r2SCAN with spin–orbit coupling gives monoclinic ordered ZnSiSb₀.₅As₁.₅ (C2, No. 5) (remark: The undoped crystal's own electrons and holes change the coefficient by 10 μV/K or more up to 10¹⁸ per cm³ at 900 K, and the second set's often at heavier doping and lower temperature too. Those values hang on the gap, and on giving electrons and holes the same relaxation time. r2SCAN usually makes a gap too narrow. HSE06 gives these bands a gap of 1.29 eV) a Seebeck coefficient α at 600 K without doping of -251 μV/K and a Seebeck coefficient α at 900 K without doping of -166 μV/K.

HSE06 with spin–orbit coupling predicts that half-Heusler FeZrTe has a Seebeck coefficient α at 900 K without doping of 87 μV/K.

r2SCAN with spin–orbit coupling gives Ta4Ir5Sb5 (I-4) (remark: The undoped crystal's own electrons and holes change the coefficient by 10 μV/K or more up to 10¹⁸ per cm³ at 900 K, and the second set's often at heavier doping and lower temperature too. Those values hang on the gap, and on giving electrons and holes the same relaxation time. HSE06 gives these bands a gap of 1.53 eV) a Seebeck coefficient S_a of the undoped material at 600 K of -340 μV/K, a Seebeck coefficient S_a of the undoped material at 900 K of -276 μV/K, an undoped thermopower at 600 K with ∇T along c of -361 μV/K and an undoped thermopower at 900 K with ∇T along c of -272 μV/K.

r2SCAN with spin–orbit coupling gives orthorhombic V₂MoO₈ (Cmm2, No. 35) (remark: The undoped crystal's own electrons and holes change the coefficient by 10 μV/K or more up to 10¹⁸ per cm³ at 900 K, and the second set's often at heavier doping and lower temperature too. Those values hang on the gap, and on giving electrons and holes the same relaxation time. r2SCAN usually makes a gap too narrow. HSE06 gives these bands a gap of 2.12 eV) a Seebeck coefficient α at 600 K without doping of -156 μV/K and a Seebeck coefficient α at 900 K without doping of -81 μV/K.

r2SCAN with spin–orbit coupling predicts that orthorhombic ZrTi₂N₄ (Cmcm, No. 63) (remark: The undoped crystal's own electrons and holes change the coefficient by 10 μV/K or more up to 10²¹ per cm³ at 300 K, up to 10²¹ at 600 K and up to 10²¹ at 900 K, and the second set's often at heavier doping and lower temperature too. Those values hang on the overlap, and on giving electrons and holes the same relaxation time. r2SCAN can close a real gap. HSE06 gives these bands no gap) has an undoped thermopower at room temperature with ∇T along c of 19 μV/K, an undoped thermopower at 600 K with ∇T along c of 33 μV/K and an undoped thermopower at 900 K with ∇T along c of 41 μV/K.

HSE06 with spin–orbit coupling predicts that orthorhombic Ag₂SnSeS₂ (Cmc2₁, No. 36) has a Seebeck coefficient α at 600 K without doping of -635 μV/K and a Seebeck coefficient α at 900 K without doping of -419 μV/K.

r2SCAN with spin–orbit coupling gives Li4Ba3Sb4 (Immm) (remark: The undoped crystal's own electrons and holes change the coefficient by 10 μV/K or more up to 10²⁰ per cm³ at 300 K, up to 10²⁰ at 600 K and up to 10²⁰ at 900 K, and the second set's often at heavier doping and lower temperature too. Those values, of which some even have their sign reversed, hang on the overlap, and on giving electrons and holes the same relaxation time. r2SCAN can close a real gap. HSE06 gives these bands a gap of 0.02 eV) an undoped thermopower at room temperature with ∇T along c of 170 μV/K, an undoped thermopower at 600 K with ∇T along c of 202 μV/K and an undoped thermopower at 900 K with ∇T along c of 211 μV/K.

r2SCAN with spin–orbit coupling predicts that InTe2Se (P21/m) (remark: The undoped crystal's own electrons and holes change the coefficient by 10 μV/K or more up to 10²¹ per cm³ at 300 K, up to 10²¹ at 600 K and up to 10²¹ at 900 K, and the second set's often at heavier doping and lower temperature too. Those values, of which some even have their sign reversed, hang on the overlap, and on giving electrons and holes the same relaxation time. r2SCAN can close a real gap) has an undoped thermopower at room temperature with ∇T along the direction of best electrical conduction of 0 μV/K, an undoped thermopower at 600 K with ∇T along the direction of best electrical conduction of 0 μV/K, an undoped thermopower at 900 K with ∇T along the direction of best electrical conduction of 0 μV/K and a thermoelectric power of the undoped crystal along its second-best conducting axis at room temperature of 0 μV/K.

r2SCAN with spin–orbit coupling predicts that BaCu4S3 (Cmcm) (remark: The undoped crystal's own electrons and holes change the coefficient by 10 μV/K or more up to 10¹⁸ per cm³ at 300 K, up to 10¹⁹ at 600 K and up to 10²⁰ at 900 K, and the second set's often at heavier doping and lower temperature too. Those values, of which some even have their sign reversed, hang on the gap, and on giving electrons and holes the same relaxation time. r2SCAN usually makes a gap too narrow. HSE06 gives these bands a gap of 0.88 eV) has an undoped thermopower at 600 K with ∇T along c of -234 μV/K and an undoped thermopower at 900 K with ∇T along c of -202 μV/K.

r2SCAN with spin–orbit coupling gives tetragonal RuBi₄I₂ (I4/m, No. 87) (remark: The undoped crystal's own electrons and holes change the coefficient by 10 μV/K or more up to 10¹⁹ per cm³ at 600 K and up to 10²⁰ at 900 K, and the second set's often at heavier doping and lower temperature too. Those values, of which some even have their sign reversed, hang on the gap, and on giving electrons and holes the same relaxation time. r2SCAN usually makes a gap too narrow. HSE06 gives these bands a gap of 0.83 eV) a Seebeck coefficient S_a of the undoped material at 600 K of -437 μV/K, a Seebeck coefficient S_a of the undoped material at 900 K of -337 μV/K, an undoped thermopower at 600 K with ∇T along c of -327 μV/K and an undoped thermopower at 900 K with ∇T along c of -247 μV/K.

r2SCAN with spin–orbit coupling predicts that BaPt (P63/mmc) (remark: The undoped crystal's own electrons and holes change the coefficient by 10 μV/K or more up to 10²¹ per cm³ at 300 K, up to 10²¹ at 600 K and up to 10²¹ at 900 K, and the second set's often at heavier doping and lower temperature too. Those values, of which some even have their sign reversed, hang on the overlap, and on giving electrons and holes the same relaxation time. HSE06 gives these bands no gap) has a Seebeck coefficient α at room temperature without doping of -10 μV/K, a Seebeck coefficient α at 600 K without doping of -15 μV/K and a Seebeck coefficient α at 900 K without doping of -15 μV/K.

HSE06 with spin–orbit coupling gives open-framework Si (Si24) a Seebeck coefficient S_a of the undoped material at 600 K of -129 μV/K, a Seebeck coefficient S_a of the undoped material at 900 K of -111 μV/K, an intrinsic Seebeck coefficient along the b axis at 600 K of 322 μV/K, an intrinsic Seebeck coefficient along the b axis at 900 K of 195 μV/K and an undoped thermopower at 600 K with ∇T along c of 140 μV/K.

r2SCAN with spin–orbit coupling predicts that SrHg2Sn2 (C2/m) (remark: The undoped crystal's own electrons and holes change the coefficient by 10 μV/K or more up to 10²¹ per cm³ at 300 K, up to 10²¹ at 600 K and up to 10²¹ at 900 K, and the second set's often at heavier doping and lower temperature too. Those values, of which some even have their sign reversed, hang on the overlap, and on giving electrons and holes the same relaxation time. r2SCAN can close a real gap) has a Seebeck coefficient α at room temperature without doping of -3 μV/K, a Seebeck coefficient α at 600 K without doping of -8 μV/K and a Seebeck coefficient α at 900 K without doping of -11 μV/K.

r2SCAN with spin–orbit coupling predicts that monoclinic ThCN (C2/m, No. 12) has an undoped thermopower at 900 K with ∇T along the direction of best electrical conduction of 39 μV/K, a thermoelectric power of the undoped crystal along its second-best conducting axis at 900 K of 714 μV/K and an undoped Seebeck coefficient along the third-best conducting direction at 900 K of -1039 μV/K.

HSE06 with spin–orbit coupling predicts that half-Heusler ThNiSn has a Seebeck coefficient α at room temperature without doping of -6 μV/K, a Seebeck coefficient α at 600 K without doping of -21 μV/K and a Seebeck coefficient α at 900 K without doping of -28 μV/K.

r2SCAN with spin–orbit coupling gives monoclinic Sr₅As₂P₆ (C2/m, No. 12) (remark: The undoped crystal's own electrons and holes change the coefficient by 10 μV/K or more up to 10¹⁸ per cm³ at 900 K, and the second set's often at heavier doping and lower temperature too. Those values hang on the gap, and on giving electrons and holes the same relaxation time. r2SCAN usually makes a gap too narrow. HSE06 gives these bands a gap of 1.70 eV) a Seebeck coefficient α at 900 K without doping of -305 μV/K.

r2SCAN with spin–orbit coupling predicts that InGaAlSb3 (Imm2) (remark: The undoped crystal's own electrons and holes change the coefficient by 10 μV/K or more up to 10¹⁸ per cm³ at 600 K and up to 10¹⁹ at 900 K, and the second set's often at heavier doping and lower temperature too. Those values, of which some even have their sign reversed, hang on the gap, and on giving electrons and holes the same relaxation time. r2SCAN usually makes a gap too narrow. HSE06 gives these bands a gap of 0.72 eV) has a Seebeck coefficient α at room temperature without doping of -521 μV/K, a Seebeck coefficient α at 600 K without doping of -278 μV/K and a Seebeck coefficient α at 900 K without doping of -206 μV/K.

HSE06 with spin–orbit coupling predicts that Sr4Sn4O11 (Pm) has an undoped thermopower at 600 K with ∇T along the direction of best electrical conduction of -622 μV/K, an undoped thermopower at 900 K with ∇T along the direction of best electrical conduction of -461 μV/K, a thermoelectric power of the undoped crystal along its second-best conducting axis at 600 K of -108 μV/K, a thermoelectric power of the undoped crystal along its second-best conducting axis at 900 K of -77 μV/K, an undoped Seebeck coefficient along the third-best conducting direction at 600 K of -94 μV/K and an undoped Seebeck coefficient along the third-best conducting direction at 900 K of -77 μV/K.

r2SCAN with spin–orbit coupling predicts that CuInZrS3 (Cmcm) (remark: The undoped crystal's own electrons and holes change the coefficient by 10 μV/K or more up to 10¹⁸ per cm³ at 600 K and up to 10¹⁹ at 900 K, and the second set's often at heavier doping and lower temperature too. Those values hang on the gap, and on giving electrons and holes the same relaxation time. r2SCAN usually makes a gap too narrow. HSE06 gives these bands a gap of 1.14 eV) has a Seebeck coefficient α at 600 K without doping of 78 μV/K and a Seebeck coefficient α at 900 K without doping of 23 μV/K.

HSE06 with spin–orbit coupling gives IrAl3 (P63/mmc) a Seebeck coefficient S_a of the undoped material at room temperature of 3 μV/K, a Seebeck coefficient S_a of the undoped material at 600 K of 5 μV/K, a Seebeck coefficient S_a of the undoped material at 900 K of 9 μV/K, an undoped thermopower at room temperature with ∇T along c of -14 μV/K, an undoped thermopower at 600 K with ∇T along c of -26 μV/K and an undoped thermopower at 900 K with ∇T along c of -36 μV/K.

HSE06 with spin–orbit coupling gives SrCaZnN2 (I4mm) a Seebeck coefficient α at 900 K without doping of -75 μV/K.

r2SCAN with spin–orbit coupling predicts that rhombohedral Ba₂RhTeO₆ (R3̄m, No. 166) (remark: The undoped crystal's own electrons and holes change the coefficient by 10 μV/K or more up to 10¹⁸ per cm³ at 900 K, and the second set's often at heavier doping and lower temperature too. Those values hang on the gap, and on giving electrons and holes the same relaxation time. r2SCAN usually makes a gap too narrow. HSE06 gives these bands a gap of 1.47 eV) has a Seebeck coefficient S_a of the undoped material at 600 K of 604 μV/K, a Seebeck coefficient S_a of the undoped material at 900 K of 421 μV/K, an undoped thermopower at 600 K with ∇T along c of -201 μV/K and an undoped thermopower at 900 K with ∇T along c of -179 μV/K.

r2SCAN with spin–orbit coupling predicts that triclinic GaSe₂ (P1̄, No. 2) (remark: The undoped crystal's own electrons and holes change the coefficient by 10 μV/K or more up to 10¹⁸ per cm³ at 600 K and up to 10¹⁹ at 900 K, and the second set's often at heavier doping and lower temperature too. Those values, of which some even have their sign reversed, hang on the gap, and on giving electrons and holes the same relaxation time. r2SCAN usually makes a gap too narrow. HSE06 gives these bands a gap of 1.34 eV) has a Seebeck coefficient α at 600 K without doping of -491 μV/K and a Seebeck coefficient α at 900 K without doping of -360 μV/K.

HSE06 with spin–orbit coupling gives triclinic C₁₂H₂AgBr₂N₄ (P1̄, No. 2) a Seebeck coefficient α at room temperature without doping of -7 μV/K, a Seebeck coefficient α at 600 K without doping of 42 μV/K and a Seebeck coefficient α at 900 K without doping of 48 μV/K.